Simulation summary

Cu3OF5 (space group P1) | DFT (r2SCAN) | minimum Cu–F interatomic distance: 1.85 Å | minimum Cu–O interatomic distance: 1.85 Å